DFT results

| crystal | space group | case | functional | remark | result |
|---|---|---|---|---|---|
| Si(100)–Hf4CuSi4 interface | - | - | r2SCAN with HSE06 band edges | this method failed its lab check | n-type Schottky barrier 0.43 eV; p-type Schottky barrier 0.69 eV |
| Al6GaAuLa2 | P4mm, no. 99 | - | r2SCAN | - | bulk elastic modulus 84 GPa |
| wurtzite germanium carbide | - | - | LMBJ | - | computed direct gap Eg,dir 3.651 eV |
| RbBaHgBi | F-43m | - | r2SCAN | - | ρ_calc 6.720 g/cm^3; mean nearest-neighbour distance 3.702 angstrom; lattice parameter along the a axis 8.550 angstrom; ⟨d⟩ from the Rb site to its 8 NNs 3.702 angstrom |
| ordered Hg0.5Zn0.5Se | I-42d, no. 122 | Zn vacancy (V_Zn) | r2SCAN+rVV10 with HSE06 band edges | - | zero-phonon transition energy for electron capture by the q = +2 defect 0.62 eV; E_rel (e⁻ capture at q = +2) 0.90 eV; average phonon energy for electron capture in charge state +2 13 meV; lower limit of the Huang-Rhys parameter for electron capture at q = +2 69.0; classical energy barrier to non-radiative electron capture by the defect in charge state +2 0.02 eV |
| BeHg4Se5 | I-4, no. 82 | substitutional N impurity at the Se site (N_Se), 8g (0.08, 0.82, 0.79), in the defect's most favourable growth limit | r2SCAN+rVV10 with HSE06 band edges | further charges may be stable | midgap formation energy 3.26 eV |
| RbYSnBr6 | P312 | - | PBEsol | - | reciprocal of the direction-averaged inverse hole effective mass 4.061 m0; Voigt–Reuss–Hill shear modulus 3.46 GPa; Young's modulus (Voigt–Reuss–Hill average) 9.36 GPa; c11 22.80 GPa; c12 16.08 GPa |
| ScRbS2 | P63/mmc, no. 194 | - | PBEsol | - | reciprocal of the direction-averaged inverse hole effective mass 0.562 m0 |